Simulation summary

Calculations on Ag5Zn6Al (C2/m, monoclinic) with r2SCAN meta-GGA yield a volume per atom of 15.5 Å^3/atom.
With r2SCAN+rVV10, we obtain for BaBi3Sb (P-1, triclinic) a main component V_zz of the EFG tensor at Ba of -5.33 ×10²¹ V/m², a barium electric field gradient (EFG) asymmetry parameter of 0.75, a magnitude of C_Q(Ba) of 30.4 MHz, a highest Ba NQR frequency of 16.6 MHz, a main component V_zz of the EFG tensor at Sb of -38.6 ×10²¹ V/m² and an antimony electric field gradient (EFG) asymmetry parameter of 0.35.
Calculations on electron carriers in Ca2Ga2O5 (Ima2, orthorhombic) with r2SCAN+SOC yield a peak relaxation-time-normalized power factor at 300 K of 2.4 ×10¹⁰ W/(m K² s), a peak relaxation-time-normalized power factor at 600 K of 6.6 ×10¹⁰ W/(m K² s) and a peak relaxation-time-normalized power factor at 900 K of 12 ×10¹⁰ W/(m K² s).
With r2SCAN meta-GGA, we obtain for KNa2TaO4 (I-42m) a m_n* parallel to the (001) plane of 0.58 m_0 and an electron m* (∥ c) of 0.64 m_0.
Calculations on KAg2AmTe4 (I4mm, tetragonal) with r2SCAN+rVV10 yield a N(E_F) with SOC of 0.45 per eV per atom.
With HSE06 hybrid DFT, we obtain for interstitial H in TiSnO4 (Cm) (remark: further charges may be stable) a (+1/0) CTL above the VBM of 3.14 eV and a (+1/0) CTL below the CBM of 0.53 eV.
Calculations on CaCu4Si3 (P4/mmm) with r2SCAN meta-GGA yield a magnetic moment of 0.00 μB per atom.
With r2SCAN+U, we obtain for CoV3O8 (P1) a F_vib(50 K) of 73 meV atom⁻¹, a F_vib(100 K) of 72 meV atom⁻¹, a F_vib(200 K) of 65 meV atom⁻¹, a F_vib(298 K) of 51 meV atom⁻¹, a F_vib(600 K) of -28 meV atom⁻¹ and a F_vib(1000 K) of -187 meV atom⁻¹.